formula; space group; method; remark; result
BaMg2(PO4)2; P-3; r²SCAN0; -; volume of the conventional unit cell (13 atoms) 196.4 Å³
B1 CrN; -; PBEsol; not the ground state; "volume of the conventional unit cell 66.24 Å³; number of formula units Z 4; volume per atom 8.280 Å³"
CuNbO2S; Cc; PBE; -; "volume of the conventional unit cell 281.4 Å³; number of atoms in the cell 20"
CSe2; Cmce; rVV10; -; "volume of the conventional unit cell 329.8 Å³; number of formula units Z 4"
wurtzite GaAs; P6_3mc; GFN1-xTB (tight binding); -; "volume of the conventional unit cell 96.25 Å³; number of atoms in the cell 4; volume per atom 24.06 Å³"
HfNbO4; P21/c; PBE; -; volume of the conventional unit cell (12 atoms) 149.5 Å³
CuAu-ordered AlGaN2; -; TPSS; -; "volume of the conventional unit cell 44.27 Å³; number of formula units Z 1"
Si2S; P2_1/m; BEEF-vdW; -; "volume of the conventional unit cell 135.5 Å³; number of formula units Z 2"
CsAsCl4; Cmmm; PBEsol; -; "volume of the conventional unit cell 408.6 Å³; number of formula units Z 2"
TiO2-II; Pbcn; GFN1-xTB (tight binding); -; "volume of the conventional unit cell 110.0 Å³; number of formula units Z 4; volume per atom 9.169 Å³"
CsOH; P4mm; r²SCAN+rVV10; -; "volume of the conventional unit cell 54.21 Å³; number of formula units Z 1"
Ba8Zr3Sb4O24; P-3m1; HSE06; -; volume of the conventional unit cell (Z = 1) 565.5 Å³
ZnTa2O5; Pmmm; r²SCAN; -; "volume of the conventional unit cell 113.9 Å³; number of atoms in the cell 8"
InSn2; Fmmm; r²SCAN; -; "volume of the conventional unit cell 324.4 Å³; number of formula units Z 4"
Ca3SiN3; R-3; PET-OMAD-S (machine-learned potential); -; "volume of the conventional unit cell (hexagonal axes) 634.9 Å³; number of formula units Z 6; volume per atom 15.12 Å³"
Mg3Al4Rh(HPO4)4(PO4)4·8H2O; P1; r²SCAN; -; volume of the conventional unit cell (Z = 1) 759.2 Å³
zinc-blende SiGe; -; PET-MAD-S 1.6 (machine-learned potential); -; "volume of the conventional unit cell 171.3 Å³; number of formula units Z 4"
HfZrO4; P-4m2; WC; -; "volume of the conventional unit cell 66.21 Å³; number of atoms in the cell 6"
AuAg2Sn; P3m1; PET-OMat-S (machine-learned potential); -; "volume of the conventional unit cell 80.21 Å³; number of atoms in the cell 4; volume per atom 20.05 Å³"
W3Nb; Cmcm; r²SCAN+D3(BJ)-ATM+SOC; -; "volume of the conventional unit cell 259.8 Å³; number of atoms in the cell 16"
Ti8Ta4CoNi3; I4/mmm; PBEsol; -; "volume of the conventional unit cell 479.2 Å³; number of formula units Z 2"
NaCuNiF6; Pc; r²SCAN+U; -; volume of the conventional unit cell (18 atoms) 211.0 Å³
ZrTi2; P6/mmm; r²SCAN; -; volume of the conventional unit cell (3 atoms) 58.95 Å³
TlAuTe2; P2/m; r²SCAN; -; volume of the conventional unit cell (4 atoms) 134.6 Å³
ZnHgSe2; Cm; PET-MAD-S 1.6 (machine-learned potential); -; "volume of the conventional unit cell 415.5 Å³; number of atoms in the cell 16; volume per atom 25.97 Å³"
CaIn2O4; Cmcm; HSE06; -; "volume of the conventional unit cell 353.2 Å³; number of formula units Z 4; volume per atom 12.61 Å³"
Hf2TaNbN4; P3m1; r²SCAN+rVV10; -; "volume of the conventional unit cell 88.55 Å³; number of formula units Z 1; volume per atom 11.07 Å³"
LuAlO3; Ia-3; r²SCAN; -; "volume of the conventional unit cell 1797 Å³; number of formula units Z 32"
rock-salt ZrN; -; PET-OMat-S (machine-learned potential); -; volume of the conventional unit cell (Z = 4) 97.07 Å³
Sn2Se3S; C2; r²SCAN+rVV10; -; "volume of the conventional unit cell (12 atoms) 357.8 Å³; volume per atom 29.82 Å³"
Sr2Pt2Cd; Immm; PBEsol; -; "volume of the conventional unit cell 242.2 Å³; number of atoms in the cell 10"
CsCuSe; R-3c; r²SCAN+rVV10; -; "volume of the conventional unit cell (hexagonal axes, 54 atoms) 1893 Å³; volume per atom 35.05 Å³"